MoSi3C4 (space group P3m1, No. 156) was studied in GFN1-xTB (tight binding), where its volume of the unit cell equals 95.93 Å³ and its number of atoms in the cell equals 8.
Within r²SCAN, HfTi3Ir4GeSb3 (space group R3m) is found to have a volume of the unit cell (hexagonal axes, 36 atoms) of 691.9 Å³ and a volume per atom of 19.22 Å³.